PET-MAD-S 1.6 (machine-learned potential) predicts that HgGa2Se2 (space group C2/m) has a unit cell volume (Z = 2) of 272.6 Å³ and a volume per atom of 27.26 Å³.

PET-MAD-S 1.6 (machine-learned potential) predicts that Mo2SiP (space group Pmn2_1) has a unit cell volume (8 atoms) of 116.8 Å³.

GGA-PBEsol gives ordered VTa0.5Nb0.5O4 (space group Imm2) a unit cell volume (24 atoms) of 259.7 Å³ and a volume per atom of 10.82 Å³.

r²SCAN gives TiTl2F6 (space group P-3m1) a unit cell volume (Z = 1) of 145.2 Å³.

PET-OMat-S (machine-learned potential) predicts that CuMo (space group R-3m) has a unit cell volume (hexagonal axes, Z = 3) of 84.56 Å³.

GFN1-xTB (tight binding) predicts that NbS (space group I4_1md) (remark: doubtful: it relaxed to a cell whose proportions differ from the given one's by over 8%) has a unit cell volume of 132.2 Å³, a number of atoms in the cell of 8 and a volume per atom of 16.53 Å³.

PW91 gives Pb4SSeTe2 (space group P2/m) a unit cell volume of 253.6 Å³, a number of formula units Z of 1 and a volume per atom of 31.70 Å³.

PET-OMat-S (machine-learned potential) predicts that InGaNAs (space group P3m1) has a unit cell volume of 78.06 Å³ and a number of formula units Z of 1.